Within DFT (r2SCAN), CeSm2YN4 in P2/m is found to have a Ce site magnetic moment without the 4f moments on Sm of 0.40 Bohr magnetons.